PET-OMAD-S (machine-learned potential) run on Ge3Si (space group R-3m) finished: unit cell volume (hexagonal axes) = 528.1 Å³, number of atoms in the cell = 24
WC run on SiO2 (space group Ima2) finished: unit cell volume (24 atoms) = 414.6 Å³
r2SCAN run on Cu3AsTe2Se2 (space group C2) finished: volume of the conventional unit cell = 381.8 Å³, number of atoms in the cell = 16
PBE+D3 run on monoclinic CuInCl4 (space group #12) finished: volume of the conventional unit cell = 282.0 Å³, number of atoms in the cell = 12